Mg–P in GaN
functional: VASP (PBE+U)
trap level above the valence band edge: 0.7199 eV
temperature of the DLTS peak: 310 K
energy of the luminescence band: 2.25 eV
coefficient of radiative electron capture: 0.894 10⁻¹³ cm³/s

Al8Ga27In1N36 containing the Be–P defect complex
functional: HSE06 with charge correction, and PBE+U band edges corrected to HSE06
trap level above the valence band edge: 1.260 eV
energy of the luminescence band: 1.86 eV

700-nm-thick Ca-containing Ga16In20N36 with a background doping of 1 × 10¹⁷ cm⁻³
functional: VASP (PBE+U)
trap level above the valence band edge: 0.4833 eV
open-circuit potential: 1.01 V
photovoltaic conversion efficiency: 7.76 %
log10 of the dark current density: -16.8 A/cm²

As-doped GaN
functional: VASP (HSE06 on PBE+U geometries)
trap level above the valence band edge: 0.5868 eV
log₁₀ of the hole capture constant c_p: -6.92 cm³/s
coefficient of radiative electron capture: 6.06 10⁻¹³ cm³/s

Ca in a 10 nm thick Ga28In8N36 layer
functional: HSE06 with charge correction, with the valence edge from PBE+U shifted to HSE06
trap level above the valence band edge: 0.6113 eV

Be-doped Al12Ga24N36
functional: VASP (HSE06 on PBE+U geometries)
trap level above the valence band edge: 0.6704 eV
hole capture barrier: 3.67e-05 eV
log₁₀ of the hole capture constant c_p: -4.48 cm³/s
temperature of the DLTS peak: 264 K

strontium in a 1000 nm thick film of Ga21In15N36 with a doping level of 1×10^18 cm^-3
functional: HSE06 with charge correction, band edges from PBE+U corrected to HSE06
trap level above the valence band edge: 0.7781 eV

Ba-doped Ga32In4N36
functional: VASP (PBE+U)
trap level above the valence band edge: 1.127 eV
hole capture barrier: 0.242 eV
log₁₀ of the hole capture constant c_p: -8.28 cm³/s
coefficient of radiative electron capture: 0.0456 10⁻¹³ cm³/s

Hg in a 400 nm thick Ga17In19N36 layer doped to 5 × 10¹⁶ cm⁻³
functional: VASP (PBE+U)
trap level above the valence band edge: 0.7093 eV
open-circuit potential: 1.10 V

Ca in 400 nm of Ga18In18N36, doped to 3e16 cm⁻³
functional: VASP (PBE+U)
trap level above the valence band edge: 0.5029 eV
open-circuit potential: 1.30 V
log10 of the dark current density: -20.1 A/cm²

Ba-doped Al11Ga25N36
functional: VASP (PBE+U)
trap level above the valence band edge: 1.351 eV
log₁₀ of the hole capture constant c_p: -9.98 cm³/s
temperature of the DLTS peak: 661 K
coefficient of radiative electron capture: 0.124 10⁻¹³ cm³/s

Ba in a 6 nm thick Ga24In12N36 layer
functional: VASP (PBE+U)
trap level above the valence band edge: 0.9872 eV
electron capture barrier: 0.228 eV
log10 of the SRH recombination lifetime: -7.19 s
internal quantum efficiency at 1000 A/cm²: 45.0 %

As in Al8Ga28N36
functional: VASP (PBE+U)
trap level above the valence band edge: 0.3470 eV
log₁₀ of the hole capture constant c_p: -6.44 cm³/s
temperature of the DLTS peak: 166 K
energy of the luminescence band: 3.14 eV

Ba–O complex in 400-nm-thick Ga18In18N36 with a doping concentration of 1×10¹⁷ cm⁻³
functional: VASP (PBE+U)
trap level above the valence band edge: 0.6068 eV
open-circuit potential: 1.14 V
log10 of the dark current density: -17.1 A/cm²

Ba in a 30 nm thick Ga25In11N36 layer
functional: VASP (HSE06 on PBE+U geometries)
trap level above the valence band edge: 1.118 eV
electron capture barrier: 0.180 eV
log10 of the SRH recombination lifetime: -7.81 s
log₁₀ η_IQE (J = 10 A/cm²): 0.732 %

Ca in a 1000 nm thick Ga19In17N36 layer doped to 7 × 10¹⁶ cm⁻³
functional: VASP (HSE06 on PBE+U geometries)
trap level above the valence band edge: 0.5124 eV
open-circuit potential: 1.28 V
log10 of the dark current density: -20.8 A/cm²